BaSr2GaO (space group P4/mmm, No. 123) was studied in r²SCAN+rVV10, where its bulk resistivity times mean free path along the axis where the product is largest equals 65.9 ×10⁻¹⁶ Ω m². La2Ni2GeSi (space group P-6m2, No. 187) was studied in r²SCAN, where its bulk resistivity times mean free path along the axis where the product is largest equals 30.3 ×10⁻¹⁶ Ω m². Mg2Ag5Sn2 (space group Amm2, No. 38) was studied in r²SCAN, where its bulk resistivity times mean free path along the axis where the product is largest equals 16.1 ×10⁻¹⁶ Ω m². Ru2Zn2Ge (space group P4/mbm, No. 127) was studied in r²SCAN, where its bulk resistivity times mean free path along the axis where the product is largest equals 35.5 ×10⁻¹⁶ Ω m².